First-principles data

At the r2SCAN meta-GGA level, Ru5Mo [P-62m, #189] shows a volume of the unit cell (6 atoms) of 82.93 Å³ and a volume per atom of 13.82 Å³.
At the r2SCAN+rVV10 level, Cu3PSeS3 [Pmn21] shows a volume of the unit cell (16 atoms) of 283.0 Å³.
According to PET-OMat-S (machine-learned potential), Pb2Sn2SSe2Te [Pmmm, #47] has a volume of the unit cell of 236.7 Å³ and a number of formula units Z of 1.
At the r2SCAN meta-GGA level, Sr2Ni3 [Cmce] shows a volume of the unit cell of 400.6 Å³, a number of atoms in the cell of 20 and a volume per atom of 20.03 Å³.